[r2SCAN] monoclinic Hf2Ni6Pt (space group C2/m, monoclinic): width of hyperbolic range = 0.00 eV, mean interband ε2 from 800 to 2500 nm = 47
[r2SCAN] Mg2Zr3NiIr2Al (space group Amm2): width of hyperbolic range = 0.00 eV, mean interband ε2 from 800 to 2500 nm = 43